r²SCAN predicts that orthorhombic Ce3 Li1 S6 in Cmc21, orthorhombic has a formation energy of -2.06 eV/atom.

HSE06 with spin–orbit coupling predicts that Hg2CdTeSe2 in Cmc21 has a undoped conductivity over relaxation time (a, 300 K) of 0.0036 ×10¹⁸ per Ω m s, a undoped conductivity over relaxation time (a, 600 K) of 0.16 ×10¹⁸ per Ω m s, a undoped conductivity over relaxation time (a, 900 K) of 0.65 ×10¹⁸ per Ω m s, a undoped conductivity over relaxation time (b, 300 K) of 0.0040 ×10¹⁸ per Ω m s, a undoped conductivity over relaxation time (b, 600 K) of 0.17 ×10¹⁸ per Ω m s and a undoped conductivity over relaxation time (b, 900 K) of 0.69 ×10¹⁸ per Ω m s.

r²SCAN gives ZrW2O8 in P213 (remark: signs depend on the cell's orientation) an ions' part of the Pockels coefficient (r41) of -0.55 pm/V.

LDA gives monoclinic Bi1 Sb1 Se1 Te2 in P2/m, monoclinic a volume of 30.1 Å³/atom.

r2SCAN+rVV10 predicts that triclinic CaCl2·4H2O in P-1, triclinic has an elastic constant (C24) of -2.4 GPa, an elastic constant (C25) of 3.2 GPa, an elastic constant (C26) of -1.2 GPa, an elastic constant (C34) of -2.1 GPa, an elastic constant (C35) of -0.2 GPa and an elastic constant (C36) of -1.6 GPa.

HSE06+D3(BJ) gives monoclinic C16H6S6 in C2/c, monoclinic (external pressure of 3 GPa) an electron effective mass of 2.11 m_e.

GGA-PBEsol predicts that monoclinic Nb2 Ta2 Ti1 in C2/m, monoclinic has a density of 11.39 g/cm³, an energy above competing phases of 24 meV/atom and a states at Fermi level of 1.59 per eV per atom.

r²SCAN predicts that Cu2Sb-type MnAlGe in P4/nmm (at 600 K) (remark: metallic, and in good metals electrons carry most of the heat; by PBEsol, their part is 17 W/(m K) at 300 K; the lattice part leaves out scattering by electrons, so may be too high) has a lattice thermal conductivity (a) of 5.2 W/(m K), a lattice thermal conductivity (b) of 5.2 W/(m K) and a lattice thermal conductivity (c) of 4.8 W/(m K).

r²SCAN gives monoclinic Ba1 In1 Zn1 in C2/m, monoclinic (remark: metallic, and in good metals electrons carry most of the heat) an electronic thermal conductivity by Wiedemann Franz at 300 K (PBEsol) of 8.3 W/(m K), a bulk over shear modulus of 1.81, a longitudinal sound speed of 2.60 km/s, a transverse sound speed of 1.47 km/s, a mean sound speed of 1.63 km/s, a Debye temperature of 157 K and a minimum lattice thermal conductivity of 0.32 W/(m K).

r²SCAN predicts that rhombohedral Al3 La4 Zn1 in R-3m, rhombohedral has a nearest neighbours (La–Zn) of 3.25 Å and a nearest neighbours (La–Al) of 3.26 Å.

r²SCAN gives MnAl in Pmma a colour CIELAB (L*) of 79, a colour CIELAB (a*) of 4, a colour CIELAB (b*) of 5 and a colour CIELAB (C*) of 6.

r2SCAN+U gives monoclinic Cr3 La2 Mo1 O12 Sr2 (11-3) in C2/m, monoclinic (terminated by 4 O, with O beneath) a moment within spheres of topmost atoms (Cr) of 2.25 μB and a moment within spheres of topmost atoms (Mo) of 0.41 μB.

r2SCAN+rVV10 predicts that cubic Li3 O12 Sr1 Ta4 in Im-3, cubic has a spin polarisation of the current, negative for the minority spin of 0.00 %, a root-mean-square Fermi velocity of 4.66 10⁵ m/s, a lowest plasma frequency of any direction of 2.74 eV, a resistivity times mean free path of 31.1 10⁻¹⁶ Ω m², a resistivity times mean free path, along the best axis of 31.1 10⁻¹⁶ Ω m² and a resistivity times mean free path, along the worst axis of 31.1 10⁻¹⁶ Ω m².

r2SCAN+U+rVV10 predicts that triclinic I5 Mn1 Tl2 in P1, triclinic has a mean Bader charge (Tl) of 0.61 e, a mean Bader charge (Mn) of 1.17 e and a mean Bader charge (I) of -0.48 e.

r2SCAN+rVV10 gives Rh(100)/InP(100) (remark: this method failed a lab check: work of separation) a work of separation of 3.68 J/m².

r²SCAN predicts that trigonal As2 Mg1 Zn2 in P-3m1, trigonal has an electron mass (in the ab plane) of 0.20 m_e and an electron mass (along c) of 0.18 m_e.

HSE predicts that Zr on In's site next to a vacancy of O in bixbyite In2O3 in Ia-3 has a transition level above valence band (+3/+2) of 2.33 eV, a transition level below conduction band (+3/+2) of 0.28 eV, a transition level above valence band (+2/+1) of 2.37 eV and a transition level below conduction band (+2/+1) of 0.23 eV.

r²SCAN predicts that Pt in hcp Co at 800 K has a free energy of segregation to grain boundaries of -0.157 eV, a segregation energy at the deepest site of -0.281 eV and a volume added per dissolved atom of 5.925 Å³.

r²SCAN gives orthorhombic Al1 Ce1 Ni4 in Cmmm, orthorhombic an electrons per atom (filled shells, Ce 5d) of 2.8, a band centre from the Fermi level (filled shells, Ce 5d) of -2.90 eV, an electrons per atom (filled shells, Ce 4f) of 1.0, a band centre from the Fermi level (filled shells, Ce 4f) of -1.12 eV, an electrons per atom (filled shells, Ni 3d) of 8.8 and a band centre from the Fermi level (filled shells, Ni 3d) of -2.09 eV.

r2SCAN shifted to the HSE06 gap predicts that monoclinic Ba1 Cs1 F3 in C2/c, monoclinic has a refractive index at long wavelengths of 1.48, an electronic permittivity of 2.19, a refractive index at 589 nm of 1.49, a birefringence at long wavelengths of 0.003, a birefringence at 589 nm of 0.003 and a Abbe number of 80.

r2SCAN+rVV10 with HSE06 band edges predicts that the ZrSi(010)/GeS(100) interface (remark: this method failed a lab check: a barrier's change between two metals on one substrate) has an electron barrier of 1.00 eV and a hole barrier of 0.69 eV.

r²SCAN predicts that CaGaTeO6 in P-31c has a field gradient Vzz (Ca) of -1.05 ×10²¹ V/m², a field gradient's asymmetry (Ca) of 0.00, a quadrupole coupling size (Ca) of 1.03 MHz, a highest NQR line (Ca) of 0.221 MHz, a field gradient Vzz (Ga) of 2.31 ×10²¹ V/m² and a field gradient's asymmetry (Ga) of 0.00.

r2SCAN+rVV10 with HSE06 band edges gives a P antisite on the Te site (PTe) in tetragonal Ag1 In3 P2 Te2 in P-4m2, tetragonal (at the allowed chemical potentials that minimize its formation energy) a formation energy with Fermi level in mid gap of 0.37 eV.

r²SCAN predicts that tetragonal Fr2 H4 Mg1 in I4/mmm, tetragonal has an electrons per atom (filled shells, H 1s) of 1.7 and a band centre from the valence band top (filled shells, H 1s) of -1.21 eV.